Simulation summary

compound, symmetry, functional, remark, result
NbVO₄, Cmmm, PBEsol, not the ground state, unit-cell volume 128.5 Å³; number of atoms in the cell 12; volume per atom 10.71 Å³
Nb₇Ge₃, I4/mcm, r2SCAN, -, volume of the conventional unit cell (160 atoms) 2757 Å³
Cu₃TaS₃Te, R3m, r2SCAN, -, unit-cell volume (hexagonal axes) 529.8 Å³; number of formula units Z 3
ZnSbO₃, R3, r2SCAN, -, unit cell volume (hexagonal axes) 355.8 Å³; number of formula units Z 6
Sc3P, Cmcm, PBEsol, -, unit-cell volume (16 atoms) 317.1 Å³
La₆Ni₄N₆Sb₃P, Amm2, PET-OMat-S (machine-learned potential), -, volume of the unit cell 716.6 Å³; number of formula units Z 2
In₃Tl₃AlAs₇, R3m, MACE-MPA-0 (machine-learned potential), -, "volume of the unit cell (hexagonal axes, 42 atoms) 1234 Å³"
monoclinic MoO₂, -, BLYP, -, unit cell volume 138.1 Å³; number of formula units Z 4